HfZr3P4 (No. 221)
functional: r2SCAN
density of states N(E) averaged over approximately EF ± 0.2 eV: 0.399 states/eV per atom

OsAs4 (No. 12)
functional: r2SCAN
formation energy per atom: -0.1 eV atom⁻¹

YNiB4 (No. 55)
functional: r2SCAN
average Bader volume per Y atom: 12.3 Å^3
average Bader volume per Ni atom: 10.2 Å^3
average Bader volume per B atom: 8.8 Å^3

Pt5InP (No. 123), hole carriers
functional: HSE06 with spin–orbit coupling
S at carrier concentration 1e+18 cm⁻³ and T = 600 K: -2 uV/K
S at carrier concentration 1e+19 cm⁻³ and T = 600 K: -1 uV/K
S at carrier concentration 1e+20 cm⁻³ and T = 600 K: -1 uV/K
S at carrier concentration 1e+21 cm⁻³ and T = 600 K: 5 uV/K

C6H9ClCuN2O4 (No. 2)
functional: HSE06
magnitude of the largest Cu magnetic moment within atomic spheres: 0.73 Bohr magnetons

HfZrZnIn (I4/mmm), at 15 GPa
functional: r²SCAN+D3(BJ)-ATM
mean atomic volume: 18 Å^3/atom

Fe4NiPd3 (C2/m)
functional: r2SCAN
nearest-neighbour Fe–Fe distance: 2.51 Å
minimum iron–palladium bond distance d_min: 2.56 Å
minimum iron–nickel bond distance d_min: 2.58 Å

beta-Ge3N4
functional: GW (G₀W₀@r²SCAN)
theoretical min. direct gap: 4.109 eV